DFT results

SrAsH in R3m by r²SCAN -> E$_{form}$ -0.88 eV/atom
PbI$_2$/Mo$_{0.5}$W$_{0.5}$Te$_2$ vdW heterojunction by r2SCAN+rVV10 with HSE06 band edges (remark: this method failed a lab check: barrier for holes) -> VBO (Mo$_{0.5}$W$_{0.5}$Te$_2$ − PbI$_2$) 1.876 eV
Ga$_2$Pt$_9$Fe in P4/mmm, tetragonal by r²SCAN -> ρλ along the worst axis 15.6 ×10⁻¹⁶ Ω m²
BaCu3O4 in Cmmm, Sn substituting for Cu (site 2 of 2), 1 in 12 by r²SCAN (remark: doubtful) -> total spin magnetic moment of the cell 3 μB, highest spin moment of any atom 0.570 μB
Ba2NpNbO6 in C2/m by r2SCAN+U -> net spin moment 0.00 μ_B/atom
AlZn$_7$Ca$_2$ in P$\bar{4}$m2, tetragonal by GGA-PBEsol -> volumetric mass density 5.14 g/cm3, decomposition energy ΔE$_d$ (compound minus competing phases) 23 meV per atom, total DOS at the Fermi energy 0.43 per eV per atom
Ga$_2$Ca$_3$Si$_2$ in Immm, orthorhombic by r²SCAN -> volumetric mass density 3.18 g/cm3, decomposition energy ΔE$_d$ (compound minus competing phases) -2 meV per atom, crystal binding energy relative to isolated atoms 3.64 eV/atom, total DOS at the Fermi energy 0.24 per eV per atom
Sr2NbVO6 in I4/m by r2SCAN+U -> net spin moment 0.00 μ_B/atom
AgPdMg$_2$ in P4/mmm, tetragonal by r²SCAN -> wavelength of the reflectance dip 520 nm, reflectivity at the bottom of the spectral dip 56 %
Na$_5$CrP$_2$O$_8$F$_2$ in P$\bar{3}$, trigonal by HSE -> magnitude of the largest Cr magnetic moment within atomic spheres 2.43 μB
V$_3$Fe$_2$P$_6$O$_{24}$Te in P1, triclinic by r2SCAN+U shifted to the HSE06 gap -> calculated blueshift of the absorption onset from the bandgap 0.00 eV, threshold energy for direct absorption of 10 per micrometer 1.81 eV, optical absorption coefficient for vertical transitions at a wavelength of 589 nm 0.47 per μm, η$_{max}$ of an ideal 0.5 μm thick solar cell (direct transitions only) 15.9 %
RhFeZnO$_4$ in Imma, orthorhombic by r2SCAN+U -> energy above the convex hull 0.0 meV per atom, volumetric mass density 6.29 g/cm3
SiSe$_2$ in P$\bar{3}$m1, trigonal by PBEsol+D3(BJ) -> relative total energy (C2221 phase taken as zero) -171.4 meV per atom
Fe$_2$YLaCSi$_2$ in Cm, monoclinic, -2.4% [010] uniaxial strain by r²SCAN -> V/N 16.5 A^3/atom
Ti$_3$AlYCa$_3$O$_{12}$ in P1, triclinic, (010) surface by r²SCAN -> E$_{surf}$ 1.40 J/m2
MoTl$_2$RbBr$_6$ in P2$_1$/c, monoclinic by r2SCAN+U+rVV10 -> number of electrons in occupied 4p states per Rb atom 6.0, band center ε_4p − E$_{VBM}$ of occupied Rb states -9.96 eV, number of electrons in occupied 6s states per Tl atom 1.9, band center ε_6s − E$_{VBM}$ of occupied Tl states -3.66 eV, number of electrons in occupied 6p states per Tl atom 0.8, number of electrons in occupied 4d states per Mo atom 4.6
MnRh5Ir2 in I4/mmm by r²SCAN -> volume-specific absorption cross-section σ$_{abs}$/V of a small sphere in H₂O (400–700 nm) 7.5 μm²/μm³, volume-specific absorption cross-section σ$_{abs}$/V of a small sphere in H₂O (700–1350 nm) 1.8 μm²/μm³
ZnTmCsTe$_3$ in Cmcm, orthorhombic, structure from r2SCAN with the rVV10 vdW correction by B3LYP (remark: 4f levels left out) -> calculated smallest direct gap 2.52 eV
c-BN, S at the N position next to C at the B position by PBE0 (remark: C_B–S_N can rearrange into a lower defect) -> double donor level (2+/1+) above E$_v$ 4.38 eV
MnCsHP$_3$O$_{10}$ in C2, monoclinic, (100) surface, terminated by half a layer of O, with P, O, half a layer of O and O beneath by r2SCAN+U -> E$_{surf}$ 0.43 J/m2
Y$_2$C$_3$N$_6$ in R$\bar{3}$c, rhombohedral by r²SCAN -> wavenumber ν̃ of the most intense IR line 2079 cm^-1, absolute infrared intensity of the most intense band 12747 km/mol, total integrated IR intensity 18842 km/mol, highest infrared-active longitudinal optical mode frequency 2253 cm^-1
NdBaNaSi$_3$O$_9$ in P2$_1$2$_1$2$_1$, orthorhombic by r²SCAN -> electron mass parallel to the a-axis 0.46 m_e, c-axis electron effective mass 0.47 m_e, b-axis electron effective mass 0.47 m_e
Ba2MgZn4In3 in P-4m2 by r²SCAN -> barium 5d density of states at the Fermi energy per eV per barium atom 0.81, zinc 3d density of states at the Fermi energy per eV per zinc atom 0.009, indium 5s density of states at the Fermi energy per eV per indium atom 0.032, indium 5p density of states at the Fermi energy per eV per indium atom 0.63
Cu2MoO4 in P-1 by HSE -> calculated smallest direct gap 1.83 eV, calculated energy gap including spin-orbit interaction 1.77 eV